Simulation summary

r2SCAN meta-GGA predicts that orthorhombic ThCuNaTeS2 (Cmcm) has a unit cell volume (Z = 4) of 640.3 Å³.

r2SCAN meta-GGA gives tetragonal InPd9Nb2 (P4/mmm) a volume of the conventional unit cell of 186.2 Å³, a number of formula units Z of 1 and a volume per atom of 15.52 Å³.